Compound	Space group	Functional	MLIP harmonic CV(298 K) [J/(mol K)]
Rh2WO7	P21	PET-OMat, harmonic, at constant volume, on a structure that the potential relaxed and DFT didn't	183
O9W2Zn3	P21/m, monoclinic	a learned potential, harmonic, at constant volume, without any electrons' part, on a structure that the potential relaxed and DFT didn't	266